Ca3AlN3 (P4/mmm, no. 123)
functional: r2SCAN
ρ_calc: 2.77 g/cc
cohesive energy: 4.40 eV per atom
density of states at the Fermi level: 0.225 per eV per atom
lab value: Ca3AlN3 (monoclinic, P21/c): density 2.993 g/cm³ (single crystal, calculated from X-ray cell)

Al2CS (I-42d, no. 122)
functional: r2SCAN
ρ_calc: 2.67 g/cc
energy relative to competing phases: -23 meV atom⁻¹
cohesive energy: 5.16 eV per atom

W50B26Ta24 glass
functional: r2SCAN
remark: a learned potential made the glass
density d: 16.2 g/cc

amorphous Te71Ge29
functional: r2SCAN+rVV10
remark: a learned potential made the glass
density d: 5.40 g/cc

amorphous Si18Ge13Se47Te22
functional: r2SCAN+rVV10
remark: a learned potential made the glass
density d: 4.15 g/cc

Zn3Mg (P6_3/mmc, no. 194)
functional: r2SCAN
ρ_calc: 5.869 g/cc
mean nearest-neighbour distance: 2.712 Å
unit cell dimension a: 5.761 Å
cell length c: 4.341 Å
average distance from the Mg site to its 12 nearest neighbors: 2.831 Å

HfRh6SiP3 (P-6, no. 174)
functional: r2SCAN
ρ_calc: 9.82 g/cc

Ca2SmMgN3 (P4/mmm)
functional: r2SCAN
ρ_calc: 4.23 g/cc
density of states at the Fermi level: 0.01 per eV per atom

InGaIrS5 (P2/m, no. 10), no spin
functional: r2SCAN+rVV10
ρ_calc: 5.73 g/cc
cohesive energy: 4.23 eV per atom

HgGa4Sb4Te (R3m, no. 160)
functional: r2SCAN+rVV10
ρ_calc: 6.13 g/cc
energy relative to competing phases: 14 meV atom⁻¹
cohesive energy: 2.83 eV per atom

amorphous Al2O3-SiO2-CaO (molar ratio 56.2:28.1:15.6)
functional: r2SCAN+rVV10
remark: a learned potential made the glass
density d: 2.96 g/cc

Bi4Te2Se (R-3m, no. 166)
functional: LDA
ρ_calc: 8.81 g/cc
energy relative to competing phases: -2 meV atom⁻¹
density of states at the Fermi level: 0.03 per eV per atom

Ca2P2Se6 (P21/c)
functional: r2SCAN
ρ_calc: 4.04 g/cc
energy relative to competing phases: -83 meV atom⁻¹
cohesive energy: 3.67 eV per atom

CuBO3 (R-3c, no. 167)
functional: r2SCAN
ρ_calc: 4.79 g/cc
energy relative to competing phases: 95 meV atom⁻¹
cohesive energy: 5.25 eV per atom

amorphous TiO2-ZrO2-Nb2O5-La2O3 (molar ratio 58.3:27.4:11.4:2.9)
functional: r2SCAN+rVV10
remark: a learned potential made the glass
volumetric mass density: 4.622 g/cc
tensile modulus: 108.649 GPa
average cation coordination: 6.031
mean bond distance: 2.035 Å
formation energy E_f: -3.314 eV per atom

SrMoF6 (R-3, no. 148)
functional: r2SCAN+U
ρ_calc: 3.57 g/cc

Mn3O2F6 (P-1)
functional: r2SCAN+U
ρ_calc: 4.13 g/cc

Pt3Ga2Si4 (I4/mmm, no. 139)
functional: r2SCAN
ρ_calc: 9.44 g/cc
energy relative to competing phases: -5 meV atom⁻¹
cohesive energy: 5.14 eV per atom
density of states at the Fermi level: 0.22 per eV per atom

Co65B25Si10 glass
functional: r2SCAN
remark: a learned potential made the glass
density d: 7.70 g/cc

CuHgMn2O6 (C2/m, no. 12)
functional: r2SCAN+U
ρ_calc: 5.46 g/cc
energy relative to competing phases: 31 meV atom⁻¹

Y5Ge3 (P6_3/mcm, no. 193)
functional: r2SCAN
ρ_calc: 5.46 g/cc
energy relative to competing phases: -41 meV atom⁻¹
cohesive energy: 4.96 eV per atom
density of states at the Fermi level: 0.49 per eV per atom
lab value: density 5.57 g/cm³ (Mn5Si3 type, X-ray diffraction)

Re23OsAl24Si24H (P1, no. 1), no spin
functional: r2SCAN
ρ_calc: 9.86 g/cc
cohesive energy: 5.72 eV per atom

HfN (P6_3/mmc, no. 194), no spin
functional: r2SCAN
ρ_calc: 13.75 g/cc
cohesive energy: 7.49 eV per atom
density of states at the Fermi level: 0.10 per eV per atom
lab value: HfN (Fm-3m): density 13840 kg/m³, or 13.84 g/cm³; HfN (NaCl type, Fm-3m): cohesive energy 7.99 eV per atom

Y2MgCo2 (Cmmm, no. 65)
functional: r2SCAN
ρ_calc: 4.89 g/cc

ScO2H (R-3m, no. 166)
functional: r2SCAN
ρ_calc: 3.24 g/cc
cohesive energy: 5.76 eV per atom
lab value: ScO2H (orthorhombic, Cmcm): density 3020 kg/m³

BaAu5Ga2 (Immm, no. 71)
functional: r2SCAN
ρ_calc: 12.3 g/cc

TlNbO2F2 (Amm2)
functional: r2SCAN+rVV10
ρ_calc: 6.21 g/cc
cohesive energy: 5.47 eV per atom

LaB3O6 (Pca21), no spin
functional: r2SCAN
ρ_calc: 4.96 g/cc
cohesive energy: 6.90 eV per atom
lab value: LaB3O6 (C2/c): density 4.2 g/cm³ (single crystal, X-ray density, X-ray diffraction)

LiTiO2 (Pmmn, no. 59)
functional: r2SCAN
ρ_calc: 3.99 g/cc
energy relative to competing phases: 42 meV atom⁻¹
cohesive energy: 5.82 eV per atom
density of states at the Fermi level: 0.24 per eV per atom
lab value: LiTiO2 (Fm-3m): density 3.8 g/cm³ (powder, cubic, disordered Li and Ti)

Mg2ZnC3N6 (C2/m, no. 12)
functional: r2SCAN
ρ_calc: 3.008 g/cc
mean nearest-neighbour distance: 1.465 Å
unit cell dimension a: 5.636 Å
lattice parameter b: 9.760 Å
cell length c: 5.059 Å
lattice angle β of the conventional cell: 111.8 °

Pd3Bi2S2 (I2_13, no. 199)
functional: PBEsol
ρ_calc: 9.34 g/cc
density of states at the Fermi level: 0.22 per eV per atom

Cu2Ga2TeSe3 (C2)
functional: r2SCAN
ρ_calc: 5.66 g/cc
energy relative to competing phases: 14 meV atom⁻¹
cohesive energy: 3.42 eV per atom